Computed values

PBEsol gives Ca₂AlAsO₆ (Fm-3m, No. 225) a Voigt-Reuss-Hill Poisson ratio ν_VRH of 0.219, a longitudinal wave velocity of the polycrystalline aggregate of 8.883 km s⁻¹, a transverse elastic wave velocity in the polycrystal of 5.330 km s⁻¹ and a Debye temperature Θ_D from the average sound velocity of 812.4 K. PBEsol predicts that Sc₃Zr (Cmmm, No. 65) has a Voigt-Reuss-Hill Poisson ratio ν_VRH of 0.299, a longitudinal wave velocity of the polycrystalline aggregate of 5.045 km s⁻¹, a transverse elastic wave velocity in the polycrystal of 2.699 km s⁻¹ and a Debye temperature Θ_D from the average sound velocity of 316.1 K. PBEsol predicts that LaYRhPd (Amm2) has a Voigt-Reuss-Hill Poisson ratio ν_VRH of 0.367, a longitudinal wave velocity of the polycrystalline aggregate of 3.894 km s⁻¹, a transverse elastic wave velocity in the polycrystal of 1.787 km s⁻¹ and a Debye temperature Θ_D from the average sound velocity of 213.4 K. r2SCAN gives Lu₂Zr₂S₇ (Fd-3m, No. 227) a Voigt-Reuss-Hill Poisson ratio ν_VRH of 0.347, a longitudinal wave velocity of the polycrystalline aggregate of 4.997 km s⁻¹, a transverse elastic wave velocity in the polycrystal of 2.418 km s⁻¹ and a Debye temperature Θ_D from the average sound velocity of 284.5 K.